When C₁₀H₃Br₂Cl₂IN₂ (space group P1) is calculated with r²SCAN+rVV10, the elastic constant (C44) is 5.4 GPa, the elastic constant (C55) is 5.3 GPa, the elastic constant (C66) is 5.5 GPa, the elastic constant (C14) is -0.2 GPa, the elastic constant (C15) is -0.3 GPa and the elastic constant (C16) is 1.9 GPa.

We ran DFT (r2SCAN) on Al₄Ag₄Ca₃ (space group I-43m) and found that its elastic constant (C11) is 99.5 GPa, its elastic constant (C12) is 42.4 GPa and its elastic constant (C44) is 12.2 GPa.

When ZnPt₂Ba₆ (space group P-31m) is calculated with DFT (r2SCAN), the elastic constant (C11) is 31.3 GPa, the elastic constant (C12) is 13.3 GPa, the elastic constant (C13) is 11.3 GPa, the elastic constant (C33) is 26.8 GPa, the elastic constant (C44) is 8.1 GPa and the elastic constant (C15) is -1.3 GPa.

We ran r²SCAN+rVV10 on C15H14BrNO4 (space group P1) and found that its elastic constant (C24) is -3.4 GPa, its elastic constant (C25) is -1.5 GPa, its elastic constant (C26) is 6.0 GPa, its elastic constant (C34) is -1.8 GPa, its elastic constant (C35) is -0.3 GPa and its elastic constant (C36) is 0.6 GPa.